First-principles data

compound, method, remark, result
InP/Al0.5625Ga0.4375As0.625Sb0.375 on InP(001), HSE06 with spin–orbit coupling, -, conduction band offset Ec(Al0.5625Ga0.4375As0.625Sb0.375) − Ec(InP) 0.625 eV; valence band offset Ev(InP) − Ev(Al0.5625Ga0.4375As0.625Sb0.375) -0.578 eV; theoretical energy gap of InP 1.38 eV; theoretical energy gap of Al0.5625Ga0.4375As0.625Sb0.375 1.43 eV
"interface of K0.5Na0.5NbO3 with K0.5Ag0.5NbO3, strained to SrTiO3 (001)", a dielectric-dependent hybrid with spin–orbit coupling, this method failed a lab check: barrier for electrons, conduction band offset Ec(K0.5Ag0.5NbO3) − Ec(K0.5Na0.5NbO3) -0.046 eV
"interface of SiGe (Ge content 81.25%) with Ge, strained to Si0.5Ge0.5 (001)", HSE06 with spin–orbit coupling, -, conduction band offset Ec(Ge) − Ec(Si0.1875Ge0.8125) 0.065 eV; valence band offset Ev(Si0.1875Ge0.8125) − Ev(Ge) -0.196 eV; theoretical energy gap of Si0.1875Ge0.8125 0.812 eV; theoretical energy gap of Ge 0.681 eV
β-Al0.5Ga1.5O3/β-Al0.75Ga1.25O3 on β-Al0.5Ga1.5O3(−201), a dielectric-dependent hybrid with spin–orbit coupling, -, conduction band offset Ec(β-Al0.75Ga1.25O3) − Ec(β-Al0.5Ga1.5O3) 0.244 eV; theoretical energy gap of β-Al0.5Ga1.5O3 5.55 eV; theoretical energy gap of β-Al0.75Ga1.25O3 5.89 eV
"interface of InAsSb (Sb content 43.75%) with AlAsSb (Sb content 75%), strained to GaSb (001)", HSE06 with spin–orbit coupling, a layer has next to no gap, conduction band offset Ec(AlAs0.25Sb0.75) − Ec(InAs0.5625Sb0.4375) 0.997 eV; valence band offset Ev(InAs0.5625Sb0.4375) − Ev(AlAs0.25Sb0.75) 0.344 eV; theoretical energy gap of InAs0.5625Sb0.4375 0.0393 eV; theoretical energy gap of AlAs0.25Sb0.75 1.38 eV
"interface of Zn0.625Mg0.375Se0.6875Te0.3125 with CdS, strained to InP (110)", HSE06 with spin–orbit coupling, -, conduction band offset Ec(CdS) − Ec(Zn0.625Mg0.375Se0.6875Te0.3125) -0.830 eV; valence band offset Ev(Zn0.625Mg0.375Se0.6875Te0.3125) − Ev(CdS) 0.749 eV; theoretical energy gap of Zn0.625Mg0.375Se0.6875Te0.3125 2.168 eV; theoretical energy gap of CdS 2.087 eV
"interface of KNb0.75Sb0.25O3 with Ba0.5Pb0.5SnO3, strained to KNb0.75Sb0.25O3 (001)", a dielectric-dependent hybrid with spin–orbit coupling, this method failed a lab check: barrier for electrons, conduction band offset Ec(Ba0.5Pb0.5SnO3) − Ec(KNb0.75Sb0.25O3) 0.208 eV
"interface of In0.3125Ga0.6875As0.1875Sb0.8125 with AlGaSb (Al content 75%), strained to GaSb (001)", HSE06 with spin–orbit coupling, -, conduction band offset Ec(Al0.75Ga0.25Sb) − Ec(In0.3125Ga0.6875As0.1875Sb0.8125) 0.774 eV; valence band offset Ev(In0.3125Ga0.6875As0.1875Sb0.8125) − Ev(Al0.75Ga0.25Sb) 0.284 eV; theoretical energy gap of In0.3125Ga0.6875As0.1875Sb0.8125 0.292 eV; theoretical energy gap of Al0.75Ga0.25Sb 1.35 eV
"interface of GeSn (Sn content 12.5%) with SiGe (Ge content 65.625%), strained to Ge0.9Sn0.1 (001)", HSE06 with spin–orbit coupling, -, conduction band offset Ec(Si0.34375Ge0.65625) − Ec(Ge0.875Sn0.125) -0.0383 eV; valence band offset Ev(Ge0.875Sn0.125) − Ev(Si0.34375Ge0.65625) 0.234 eV; theoretical energy gap of Ge0.875Sn0.125 0.280 eV; theoretical energy gap of Si0.34375Ge0.65625 0.476 eV
LaGaO3/PbTiO3 on SrTiO3(001), a dielectric-dependent hybrid with spin–orbit coupling, this method failed a lab check: barrier for electrons, conduction band offset Ec(PbTiO3) − Ec(LaGaO3) -2.190 eV
"interface of In0.125Al0.125Ga0.75P0.0625Sb0.9375 with GaSb, strained to GaSb (001)", HSE06 with spin–orbit coupling, -, conduction band offset Ec(GaSb) − Ec(In0.125Al0.125Ga0.75P0.0625Sb0.9375) 0.009 eV; valence band offset Ev(In0.125Al0.125Ga0.75P0.0625Sb0.9375) − Ev(GaSb) -0.069 eV; theoretical energy gap of In0.125Al0.125Ga0.75P0.0625Sb0.9375 0.649 eV; theoretical energy gap of GaSb 0.589 eV
"interface of InAlAs (In content 68.75%) with ZnTe, strained to InAs (110)", HSE06 with spin–orbit coupling, this method failed a lab check: barrier for electrons, conduction band offset Ec(ZnTe) − Ec(In0.6875Al0.3125As) 1.273 eV